Calculated properties

PtAuNi2Si2 in P3m1, No. 156 by N12 => cell volume V (Z = 1) 81.39 Å³
zinc-blende mercuric selenide in F-43m, No. 216 by r2SCAN+SOC => cell volume V 236.0 Å³, number of formula units Z 4